triclinic PdS2Cl6 [P-1, no. 2] | r2SCAN+rVV10 | mean Bader basin volume (Pd): 17.9 Å³ | mean Bader basin volume (S): 17.8 Å³ | mean Bader basin volume (Cl): 28.3 Å³
orthorhombic Ca2NiGe3 [Fmmm, no. 69] | r2SCAN | mean Bader basin volume (Ca): 14.3 Å³ | mean Bader basin volume (Ni): 19.9 Å³ | mean Bader basin volume (Ge): 26.1 Å³
orthorhombic HfTaC [Pnma, no. 62] | revTPSS | volume: 14.7 Å³/atom
SrO2 [Pa-3] | DD-PBE0 | computed band gap: 6.92 eV
Rb2ZnBiH [P21/m] | r2SCAN+rVV10 | distance to the next valence band: 0.01 eV
tetragonal Mn2Fe3Co2 [I4mm, no. 107] | MEAM (force field) | bulk modulus: 172 GPa
monoclinic Ca2CuP [P21/m, no. 11] | r2SCAN | electrons per atom (filled shells, Cu 3d): 9.8 | band centre from the valence band top (filled shells, Cu 3d): -3.02 eV | electrons per atom (filled shells, P 3p): 4.8 | band centre from the valence band top (filled shells, P 3p): -2.92 eV
Y3VPd12 [P4/mmm] | r2SCAN | log moment slope with log volume: 1.87 | hydrostatic bulk modulus: 145 GPa